First-principles data

The (11-20) face of rhombohedral Mn4Fe3Al intermetallic [R-3m] was studied in r2SCAN meta-GGA, where its specific surface energy equals 1.97 J m⁻². A native Sn interstitial (Sn_i) in antiperovskite Sr3SnO [Pm-3m] (growth conditions giving the lowest defect formation energy) was studied in r2SCAN+rVV10 with HSE06 band edges (remark: further charges may be stable), where its formation energy E_f of the defect with charge -1 for a Fermi level at the top of the valence band equals 3.25 eV and its formation energy E_f of the defect with charge -2 for a Fermi level at the top of the valence band equals 3.40 eV. tetragonal manganese chromium fluoride (MnCr2F8) [I-42m] (300 K) was studied in r2SCAN+U, where its median free path ℓ of the phonons that carry heat equals 10 nm, its median vg of heat-carrying phonons equals 2.8 km/s and its τ_median of heat-conducting phonons equals 3.7 ps. Within r2SCAN+rVV10, CsPbVSe4 [P-1] is found to have a formation enthalpy of -0.94 eV atom⁻¹.